Calculations on VSiGe (P3<sub>2</sub>12, trigonal) with PET-MAD-S 1.6 (machine-learned potential) yield an energy of mixing from VSi2 and VGe2 in the P6222 structure of 32.97 meV/atom.